Values from experiment

- B (tetragonal boron-I, P42/nnm, 50 atoms per cell, powder): unit cell volume (experimental) 391.1 Å³, or 7.82 Å³ per atom
- LaFe2As2 (ThCr2Si2 type, I4/mmm, 10 atoms per cell): unit cell volume (experimental) 181.7 Å³, or 18.17 Å³ per atom